Computed values

Formula; Space group; Theory; Result
Y3Co3Si7; Amm2; DFT-r2SCAN; "temperature coefficient of resistivity at 300 K 0.36 % per K; 77 K resistivity 13 μΩ·cm; 300 K resistivity of a 8 nm line along the most conductive of the three axes 66 μΩ·cm; 300 K current-weighted mean free path of conduction electrons 2.7 nm; Drude momentum relaxation time at 300 K 5.5 fs; electronic heat conductivity λ_e at 300 K by the Wiedemann–Franz–Lorenz law 9.7 W/m-K"
YRh2Si2; I4/mmm; DFT-r2SCAN; "temperature coefficient of resistivity at 300 K 0.39 % per K; 77 K resistivity 2.2 μΩ·cm; 300 K resistivity of a 8 nm line along the most conductive of the three axes 23 μΩ·cm; 300 K current-weighted mean free path of conduction electrons 9.6 nm; Drude momentum relaxation time at 300 K 14 fs; electronic heat conductivity λ_e at 300 K by the Wiedemann–Franz–Lorenz law 39 W/m-K"
Ca2PtGe3 (calcium platinum germanide); P6/mmm; PBEsol+SOC; "temperature coefficient of resistivity at 300 K 0.35 % per K; 77 K resistivity 8.7 μΩ·cm; 300 K resistivity of a 8 nm line along the most conductive of the three axes 50 μΩ·cm; 300 K current-weighted mean free path of conduction electrons 8.8 nm; Drude momentum relaxation time at 300 K 12 fs; electronic heat conductivity λ_e at 300 K by the Wiedemann–Franz–Lorenz law 16 W/m-K"
cubic Laves phase CaRh2; -; DFT-r2SCAN; "temperature coefficient of resistivity at 300 K 0.35 % per K; 77 K resistivity 15 μΩ·cm; 300 K resistivity of a 8 nm line along the most conductive of the three axes 91 μΩ·cm; 300 K current-weighted mean free path of conduction electrons 2.1 nm; Drude momentum relaxation time at 300 K 2.8 fs; electronic heat conductivity λ_e at 300 K by the Wiedemann–Franz–Lorenz law 9.8 W/m-K"
ZrTiAs (zirconium titanium arsenide); I4/mmm; DFT-r2SCAN; "temperature coefficient of resistivity at 300 K 0.39 % per K; 77 K resistivity 2.2 μΩ·cm; 300 K resistivity of a 8 nm line along the most conductive of the three axes 32 μΩ·cm; 300 K current-weighted mean free path of conduction electrons 9.4 nm; Drude momentum relaxation time at 300 K 19 fs; electronic heat conductivity λ_e at 300 K by the Wiedemann–Franz–Lorenz law 36 W/m-K"
beta-LiSn; -; DFT-r2SCAN; "temperature coefficient of resistivity at 300 K 0.35 % per K; 77 K resistivity 4.0 μΩ·cm; 300 K resistivity of a 8 nm line along the most conductive of the three axes 45 μΩ·cm; 300 K current-weighted mean free path of conduction electrons 10 nm; Drude momentum relaxation time at 300 K 9.7 fs; electronic heat conductivity λ_e at 300 K by the Wiedemann–Franz–Lorenz law 34 W/m-K"
B2 YZn; Pm-3m; DFT-r2SCAN; "temperature coefficient of resistivity at 300 K 0.35 % per K; 77 K resistivity 7.2 μΩ·cm; 300 K resistivity of a 8 nm line along the most conductive of the three axes 52 μΩ·cm; 300 K current-weighted mean free path of conduction electrons 3.1 nm; Drude momentum relaxation time at 300 K 6.2 fs; electronic heat conductivity λ_e at 300 K by the Wiedemann–Franz–Lorenz law 19 W/m-K"
YRhGe2 (yttrium rhodium germanide); Immm; DFT-r2SCAN; "temperature coefficient of resistivity at 300 K 0.35 % per K; 77 K resistivity 6.4 μΩ·cm; 300 K resistivity of a 8 nm line along the most conductive of the three axes 23 μΩ·cm; 300 K current-weighted mean free path of conduction electrons 7.8 nm; Drude momentum relaxation time at 300 K 13 fs; electronic heat conductivity λ_e at 300 K by the Wiedemann–Franz–Lorenz law 20 W/m-K"
intermetallic Y3Mg7Ru; P6_3/mmc; DFT-r2SCAN; "temperature coefficient of resistivity at 300 K 0.36 % per K; 77 K resistivity 5.8 μΩ·cm; 300 K resistivity of a 8 nm line along the most conductive of the three axes 53 μΩ·cm; 300 K current-weighted mean free path of conduction electrons 7.4 nm; Drude momentum relaxation time at 300 K 15 fs; electronic heat conductivity λ_e at 300 K by the Wiedemann–Franz–Lorenz law 20 W/m-K"
CaNiAl9; P63/mmc; DFT-r2SCAN; "temperature coefficient of resistivity at 300 K 0.38 % per K; 77 K resistivity 2.1 μΩ·cm; 300 K resistivity of a 8 nm line along the most conductive of the three axes 29 μΩ·cm; 300 K current-weighted mean free path of conduction electrons 11 nm; Drude momentum relaxation time at 300 K 13 fs; electronic heat conductivity λ_e at 300 K by the Wiedemann–Franz–Lorenz law 45 W/m-K"
Ni9Ge2S2; I-4m2; DFT-r2SCAN; "temperature coefficient of resistivity at 300 K 0.37 % per K; 77 K resistivity 8.3 μΩ·cm; 300 K resistivity of a 8 nm line along the most conductive of the three axes 51 μΩ·cm; 300 K current-weighted mean free path of conduction electrons 3.4 nm; Drude momentum relaxation time at 300 K 12 fs; electronic heat conductivity λ_e at 300 K by the Wiedemann–Franz–Lorenz law 13 W/m-K"
intermetallic BaZn5; Cmcm; DFT-r2SCAN; "temperature coefficient of resistivity at 300 K 0.35 % per K; 77 K resistivity 6.4 μΩ·cm; 300 K resistivity of a 8 nm line along the most conductive of the three axes 40 μΩ·cm; 300 K current-weighted mean free path of conduction electrons 6.7 nm; Drude momentum relaxation time at 300 K 9.6 fs; electronic heat conductivity λ_e at 300 K by the Wiedemann–Franz–Lorenz law 22 W/m-K"
Ti6C2N; P4_2/mnm; DFT-r2SCAN; "temperature coefficient of resistivity at 300 K 0.44 % per K; 77 K resistivity 2.0 μΩ·cm; 300 K resistivity of a 8 nm line along the most conductive of the three axes 31 μΩ·cm; 300 K current-weighted mean free path of conduction electrons 4.8 nm; Drude momentum relaxation time at 300 K 13 fs; electronic heat conductivity λ_e at 300 K by the Wiedemann–Franz–Lorenz law 27 W/m-K"
IrSb; P63/mmc; DFT-r2SCAN; "temperature coefficient of resistivity at 300 K 0.34 % per K; 77 K resistivity 5.0 μΩ·cm; 300 K resistivity of a 8 nm line along the most conductive of the three axes 32 μΩ·cm; 300 K current-weighted mean free path of conduction electrons 4.7 nm; Drude momentum relaxation time at 300 K 4.7 fs; electronic heat conductivity λ_e at 300 K by the Wiedemann–Franz–Lorenz law 32 W/m-K"
intermetallic Hf2V3Co; R-3m; DFT-r2SCAN; "temperature coefficient of resistivity at 300 K 0.38 % per K; 77 K resistivity 4.5 μΩ·cm; 300 K resistivity of a 8 nm line along the most conductive of the three axes 45 μΩ·cm; 300 K current-weighted mean free path of conduction electrons 7.9 nm; Drude momentum relaxation time at 300 K 19 fs; electronic heat conductivity λ_e at 300 K by the Wiedemann–Franz–Lorenz law 21 W/m-K"
CrB-type HfAl; -; PBEsol+SOC; "temperature coefficient of resistivity at 300 K 0.35 % per K; 77 K resistivity 5.3 μΩ·cm; 300 K resistivity of a 8 nm line along the most conductive of the three axes 21 μΩ·cm; 300 K current-weighted mean free path of conduction electrons 4.9 nm; Drude momentum relaxation time at 300 K 8.2 fs; electronic heat conductivity λ_e at 300 K by the Wiedemann–Franz–Lorenz law 26 W/m-K"
intermetallic Ti3Rh2In3; P-62m; DFT-r2SCAN; "temperature coefficient of resistivity at 300 K 0.37 % per K; 77 K resistivity 7.7 μΩ·cm; 300 K current-weighted mean free path of conduction electrons 5.6 nm; Drude momentum relaxation time at 300 K 14 fs; electronic heat conductivity λ_e at 300 K by the Wiedemann–Franz–Lorenz law 13 W/m-K; free-carrier plasma frequency 2.5 eV"
Sc8InS4; I4/m; DFT-r2SCAN; "temperature coefficient of resistivity at 300 K 0.37 % per K; 77 K resistivity 8.0 μΩ·cm; 300 K resistivity of a 8 nm line along the most conductive of the three axes 45 μΩ·cm; 300 K current-weighted mean free path of conduction electrons 8.4 nm; Drude momentum relaxation time at 300 K 23 fs; electronic heat conductivity λ_e at 300 K by the Wiedemann–Franz–Lorenz law 14 W/m-K"